Calculated properties

| Compound | Symmetry | System | Functional | Computed band gap [eV] |
|---|---|---|---|---|
| CsAu3Te2 | P-3m1 | - | WC | 2.2 |
| Y₃Ru₂Zn(110) surface | P4/mmm, no. 123 | 9.6 Å thick | HSEsol | 0.0 |
| C₂₂H₂₇CoO₆Ti | P1, no. 1 | - | hybrid DFT (HSE06) | 3.2 |
| Na₄GaCl₅ | C2/m, no. 12 | - | hybrid DFT (HSE06) | 4.7 |